PET-OMAD, anharmonic (SCPH), at 300 K, on a structure that the potential relaxed and DFT didn't run on AgPN2 (I-42d), temperature: 300 finished: MLIP-based SCPH volume V at room temperature = 11.03 Å^3/atom, S_vib (300 K, SCPH, MLIP) = 75.2 J/(mol K)
r²SCAN run on PbCl2-type SrF2 finished: min. optical phonon freq. at Γ (imag. as negative) = 61.33 1/cm, average linear CTE at room temperature = 19.70 ×10⁻⁶ K⁻¹, heat-capacity-weighted average of the mode Grüneisen parameters at room temperature = 1.735, Cp (300 K) = 69.75 J/(mol K), entropy at 298.15 K = 83.67 J/(mol K) [experimental value: SrF2 (CaF2 structure, Fm-3m): Grüneisen parameter = 1.62 (thermodynamic); SrF2 (Fm-3m): standard entropy = 82.1 J/(mol K) (298 K); SrF2 (fluorite, Fm-3m): linear thermal expansion coefficient = 17.9 10⁻⁶/K (293 K), heat capacity = 69.84 J/(mol K) (298 K)]
r²SCAN run on Zn2RhNi6 (C2/m) finished: E above hull = 72 meV atom⁻¹, cohesive energy per atom = 4.13 eV per atom, electronic DOS g(EF) = 0.86 per eV per atom, Sommerfeld parameter γ from the bare DOS at EF = 18.18 mJ/(mol K²), volumetric mass density = 9.47 g/cm3
PBEsol+DMFT run on RuBaAs2 (R-3m) finished: Sommerfeld coefficient = 5.792 mJ/(mol K²)
GGA-PBEsol run on TaMg2N3 (Cmc21) finished: min. optical phonon freq. at Γ (imag. as negative) = 131.7 1/cm, average linear CTE at room temperature = 4.257 ×10⁻⁶ K⁻¹, heat-capacity-weighted average of the mode Grüneisen parameters at room temperature = 0.645, Cp (300 K) = 108.36 J/(mol K), entropy at 298.15 K = 100.80 J/(mol K)
PET-OMAD-S (machine-learned potential) run on B2 AlRu (Pm-3m) finished: average linear CTE at room temperature = 8.260 ×10⁻⁶ K⁻¹, heat-capacity-weighted average of the mode Grüneisen parameters at room temperature = 1.810, Cp (300 K) = 44.98 J/(mol K), entropy at 298.15 K = 51.16 J/(mol K)
r²SCAN run on HfRhSi (Pnma) finished: E above hull = 0.0 meV atom⁻¹, cohesive energy per atom = 6.61 eV per atom, electronic DOS g(EF) = 0.64 per eV per atom, Sommerfeld parameter γ from the bare DOS at EF = 4.53 mJ/(mol K²), volumetric mass density = 10.97 g/cm3, spin-orbit-corrected formation energy per atom = -1.121 eV per atom
GGA-PBEsol run on IrSr2 (Fm-3m) finished: min. optical phonon freq. at Γ (imag. as negative) = 105.8 1/cm, average linear CTE at room temperature = 14.55 ×10⁻⁶ K⁻¹, heat-capacity-weighted average of the mode Grüneisen parameters at room temperature = 1.345, Cp (300 K) = 76.41 J/(mol K), entropy at 298.15 K = 142.95 J/(mol K)